Simulation summary

Mo4O4(PO4)5 [Cc, no. 9]; r2SCAN+U; cell volume V (Z = 4) 1907 Å³
GdY4Zn5 [P4/mmm, no. 123]; PBE+U; conventional cell volume (Z = 1) 230.6 Å³
CaCu4As2 [R-3m]; rev-vdW-DF2; conventional cell volume (hexagonal axes) 334.1 Å³; number of atoms in the cell 21
V2AgAl [P4/nmm, no. 129]; r²SCAN; cell volume (40 atoms) 603.2 Å³
In3GaN2SbAs [Cm, no. 8]; BEEF-vdW; cell volume (16 atoms) 356.0 Å³
In3Al2As3Sb2 [R3m]; HSE06; volume of the unit cell (hexagonal axes) 861.9 Å³; number of atoms in the cell 30
Pb8Ti7SiO24 [Pm-3m, no. 221]; HSE06; unit cell volume 473.2 Å³; number of formula units Z 1
Ti2CuAl [Pmmm, no. 47]; PET-OMat-S (machine-learned potential); unit cell volume (8 atoms) 121.6 Å³
Y3NiGe2 [Pnma, no. 62]; PBEsol; unit-cell volume 518.9 Å³; number of formula units Z 4; volume per atom 21.62 Å³
indium(II) selenide (InSe) [C2/m, no. 12]; PET-OMat-S+D3(BJ) (machine-learned potential); volume of the unit cell 695.1 Å³; number of formula units Z 12
LuCuSi [P63mc, no. 186]; PET-MAD-S 1.6 (machine-learned potential) (remark: doubtful); conventional cell volume (Z = 2) 104.3 Å³; volume per atom 17.39 Å³
TlAg2AuS2 [C2/c]; r²SCAN; volume of the unit cell (24 atoms) 620.6 Å³; volume per atom 25.86 Å³
CuNiCrS4 [I222, no. 23]; r2SCAN+rVV10; cell volume V (14 atoms) 262.3 Å³; volume per atom 18.73 Å³
SiGe2 [C2221, no. 20]; r²SCAN; conventional cell volume (Z = 8) 478.4 Å³
cubic perovskite lead metastannate [Pm-3m, no. 221]; PBEsol; cell volume V (5 atoms) 70.88 Å³; volume per atom 14.18 Å³
Th2Se5 [Pbcn, no. 60]; r²SCAN; volume of the conventional unit cell (28 atoms) 692.2 Å³
FrAu2CuSe2 [C2/m, no. 12]; r²SCAN; unit cell volume (Z = 2) 388.9 Å³
tribarium tungstate (Ba3WO6) [R-3, no. 148]; PBEsol; unit-cell volume (hexagonal axes, Z = 6) 1085 Å³
Na2ZnGe2S6 [Cc, no. 9]; vdW-DF2; unit cell volume (Z = 4) 1109 Å³
rock-salt zirconium(II) oxide; PET-OMat-S (machine-learned potential); unit cell volume (8 atoms) 97.59 Å³
SnSi2O6 [C222, no. 21]; SevenNet-0+D3(BJ) (machine-learned potential); cell volume V (Z = 2) 293.1 Å³
BaTeSe2 [P4mm, no. 99]; r²SCAN; volume of the unit cell (4 atoms) 127.7 Å³; volume per atom 31.91 Å³
In4Al2PSb5 [P3m1, no. 156]; r2SCAN+SOC; unit cell volume 378.8 Å³; number of atoms in the cell 12
Fe2Rh3Au2P [Pbam]; PBE; volume of the conventional unit cell 233.0 Å³; number of formula units Z 2; volume per atom 14.56 Å³